First-principles data

Calculations on trigonal CaCoOsO6 [P312] with r2SCAN+U shifted to the HSE06 gap yield a refractive index in the long-wavelength limit of 2.61, an electronic part of the relative permittivity (εel) of 6.82, a 589 nm refractive index of 3.18, a long-wavelength Δn of 0.322, a refractive-index anisotropy at 589 nm of 0.610 and an energy at which direct absorption first reaches 1 per micrometre of 1.51 eV. Calculations on hexagonal LiAu6In [P-6m2] with r2SCAN meta-GGA yield a mean interband ε″ (800–2500 nm) of 43.